First-principles data

| formula | symmetry | system | theory | remark | ΔM_net [μB] |
|---|---|---|---|---|---|
| Co5Ba5O14 | C2 | neutral barium vacancy defect, Wyckoff position 4c at (0.17, 0.48, 0.42), Ba-rich limit | r²SCAN+U | - | 2 |
| Ba3GeO5 | I4/mcm | neutral Ge vacancy, Ge-rich | r2SCAN | - | 0.0 |
| TiHf7O16 | P1 | neutral hafnium vacancy defect, Wyckoff 1a, (x, y, z) = (0.97, 0.99, 0.49), Hf-rich chemical potentials | r2SCAN | - | 0.0 |
| NiCr2O4 | Ima2 | neutral O vacancy, site 8c at 0.03 0.74 1.0, O-rich | r²SCAN+U | - | 0.0 |
| ZnCaSi3O8 | P-1 | neutral zinc vacancy defect, Zn-rich limit | r2SCAN | - | 0.0 |
| BaSnP2O8 | C2/m | neutral tin vacancy defect, Sn-rich limit | r2SCAN | - | 0.0 |
| Y2MoO5 | Pnma | neutral Y vacancy, Y-rich | r²SCAN+U | - | -3 |
| V6O11 | P-1 | neutral vanadium vacancy defect, 2i site at (0.19, 0.8, 0.06), V-rich conditions | r²SCAN+U | - | -5 |
| Be2GeSiAs4 | I-4 | neutral silicon vacancy defect, Si-rich limit | r2SCAN | ends as As on Si's site beside a vacancy of As | 0.0 |
| SnSb2Te4 | R-3m | neutral tellurium vacancy defect, Wyckoff position 6c at (0, 0, 0.13), Te-rich limit | r²SCAN+rVV10 | - | 0.0 |